First-principles data

Calculations on Co₃MnS₄ [P-43m] with DFT-r2SCAN yield an EFG V_zz (Co) of -2.73 ×10²¹ V/m², an asymmetry parameter η of the Co EFG tensor of 0.00, a magnitude of C_Q(Co) of 27.8 MHz, a highest pure quadrupole resonance frequency of cobalt of 5.95 MHz, an EFG V_zz (Mn) of 0.00 ×10²¹ V/m² and an EFG V_zz (S) of -1.41 ×10²¹ V/m².